HSE06+D3(BJ) run on AuCdI₃ (C2/m) finished: formation energy = -0.65 eV/atom
r2SCAN run on Sc₃HfCu₂ (P4mm) finished: electrons per atom (filled shells, Sc 3d) = 1.9, band centre from the Fermi level (filled shells, Sc 3d) = -1.25 eV, electrons per atom (filled shells, Hf 5d) = 3.2, band centre from the Fermi level (filled shells, Hf 5d) = -1.50 eV, electrons per atom (filled shells, Cu 3d) = 9.7, band centre from the Fermi level (filled shells, Cu 3d) = -3.34 eV
MS-PBEl run on Fe₄HfSi₃ (P4/mmm), -3% (001) biaxial strain finished: energy relative to the unstrained cell = 33.05 meV/atom, mean in-plane stress, positive in tension = -15.59 GPa
HSE06 run on stibnite Sb2S3 (Pnma), Cr on Sb's site, site 4c at 0.35 0.25 0.96 finished: transition level above valence band (0/-1) = 1.09 eV, transition level below conduction band (0/-1) = 0.74 eV